Computed values

According to r²SCAN+rVV10, VAsTe4 [C2/m] (remark: metallic, and in good metals electrons carry most of the heat) has a Pugh's ratio B/G of 2.20, a longitudinal sound velocity of 2.83 km/s, a transverse elastic wave velocity vt of 1.51 km/s, an average sound velocity of 1.68 km/s, a T_Debye of 165 K and a minimum lattice thermal conductivity κ_min of 0.35 W/mK.

According to r²SCAN, Sc5Al3 [P4/mmm] (remark: metallic, and in good metals electrons carry most of the heat) has a Pugh's ratio B/G of 1.54, a longitudinal sound velocity of 6.70 km/s, a transverse elastic wave velocity vt of 3.95 km/s, an average sound velocity of 4.38 km/s, a T_Debye of 474 K and a minimum lattice thermal conductivity κ_min of 1.1 W/mK.

At the r²SCAN level, LaGaSnGe [Pmmm] (remark: metallic, and in good metals electrons carry most of the heat) shows a Pugh's ratio B/G of 1.70, a longitudinal sound velocity of 4.07 km/s, a transverse elastic wave velocity vt of 2.33 km/s, an average sound velocity of 2.59 km/s, a T_Debye of 268 K and a minimum lattice thermal conductivity κ_min of 0.59 W/mK.

According to r²SCAN+rVV10, Ba2GeP2 [P21/c, monoclinic] has a Pugh's ratio B/G of 1.62, a longitudinal sound velocity of 4.07 km/s, a transverse elastic wave velocity vt of 2.37 km/s, an average sound velocity of 2.63 km/s, a T_Debye of 254 K and a minimum lattice thermal conductivity κ_min of 0.51 W/mK.

According to r²SCAN+rVV10, Cu2ZnAlTe4 [I-42m, tetragonal] (remark: metallic, and in good metals electrons carry most of the heat) has a Pugh's ratio B/G of 3.11, a longitudinal sound velocity of 3.81 km/s, a transverse elastic wave velocity vt of 1.81 km/s, an average sound velocity of 2.04 km/s, a T_Debye of 203 K and a minimum lattice thermal conductivity κ_min of 0.46 W/mK.

According to r²SCAN, Cu6GaGe [Pmm2, orthorhombic] (remark: metallic, and in good metals electrons carry most of the heat) has a Pugh's ratio B/G of 2.70, a longitudinal sound velocity of 4.97 km/s, a transverse elastic wave velocity vt of 2.47 km/s, an average sound velocity of 2.78 km/s, a T_Debye of 359 K and a minimum lattice thermal conductivity κ_min of 1.0 W/mK.

According to r²SCAN, La2Zn2In [Cmmm, orthorhombic] (remark: metallic, and in good metals electrons carry most of the heat) has a Pugh's ratio B/G of 2.11, a longitudinal sound velocity of 3.55 km/s, a transverse elastic wave velocity vt of 1.91 km/s, an average sound velocity of 2.13 km/s, a T_Debye of 215 K and a minimum lattice thermal conductivity κ_min of 0.47 W/mK.

According to r²SCAN, V2GaSn2 [Cmce] (remark: metallic, and in good metals electrons carry most of the heat) has a Pugh's ratio B/G of 1.45, a longitudinal sound velocity of 5.03 km/s, a transverse elastic wave velocity vt of 3.01 km/s, an average sound velocity of 3.33 km/s, a T_Debye of 380 K and a minimum lattice thermal conductivity κ_min of 0.90 W/mK.

At the r²SCAN level, Sc4TeSe3 [Pmmm] (remark: metallic, and in good metals electrons carry most of the heat) shows a Pugh's ratio B/G of 1.96, a longitudinal sound velocity of 5.10 km/s, a transverse elastic wave velocity vt of 2.81 km/s, an average sound velocity of 3.13 km/s, a T_Debye of 334 K and a minimum lattice thermal conductivity κ_min of 0.77 W/mK.

At the r²SCAN+rVV10 level, C21H13CdNO4 [P-1, triclinic] shows a Pugh's ratio B/G of 2.53, a longitudinal sound velocity of 4.15 km/s, a transverse elastic wave velocity vt of 2.11 km/s, an average sound velocity of 2.37 km/s, a T_Debye of 325 K and a minimum lattice thermal conductivity κ_min of 0.99 W/mK.

At the r²SCAN level, Fe3Al4 [I4/mmm, tetragonal] (remark: metallic, and in good metals electrons carry most of the heat) shows a Pugh's ratio B/G of 1.51, a longitudinal sound velocity of 7.17 km/s, a transverse elastic wave velocity vt of 4.25 km/s, an average sound velocity of 4.71 km/s, a T_Debye of 601 K and a minimum lattice thermal conductivity κ_min of 1.6 W/mK.

At the r²SCAN level, La2ZnPdO6 [R-3] shows a Pugh's ratio B/G of 2.88, a longitudinal sound velocity of 5.75 km/s, a transverse elastic wave velocity vt of 2.80 km/s, an average sound velocity of 3.15 km/s, a T_Debye of 405 K and a minimum lattice thermal conductivity κ_min of 1.2 W/mK.

According to r²SCAN, Zr6As2S [C2/m] (remark: metallic, and in good metals electrons carry most of the heat) has a Pugh's ratio B/G of 2.24, a longitudinal sound velocity of 5.52 km/s, a transverse elastic wave velocity vt of 2.92 km/s, an average sound velocity of 3.26 km/s, a T_Debye of 358 K and a minimum lattice thermal conductivity κ_min of 0.86 W/mK.

At the r²SCAN level, Cs2NaAsO4 [P21/m, monoclinic] shows a Pugh's ratio B/G of 2.17, a longitudinal sound velocity of 3.57 km/s, a transverse elastic wave velocity vt of 1.91 km/s, an average sound velocity of 2.13 km/s, a T_Debye of 237 K and a minimum lattice thermal conductivity κ_min of 0.57 W/mK.

At the r²SCAN level, LiCaGe [Pnma] (remark: metallic, and in good metals electrons carry most of the heat) shows a Pugh's ratio B/G of 1.58, a longitudinal sound velocity of 4.90 km/s, a transverse elastic wave velocity vt of 2.87 km/s, an average sound velocity of 3.18 km/s, a T_Debye of 341 K and a minimum lattice thermal conductivity κ_min of 0.77 W/mK.

According to r²SCAN, Fe5IrAl6 [Cmmm, orthorhombic] (remark: metallic, and in good metals electrons carry most of the heat) has a Pugh's ratio B/G of 1.67, a longitudinal sound velocity of 6.32 km/s, a transverse elastic wave velocity vt of 3.65 km/s, an average sound velocity of 4.05 km/s, a T_Debye of 517 K and a minimum lattice thermal conductivity κ_min of 1.4 W/mK.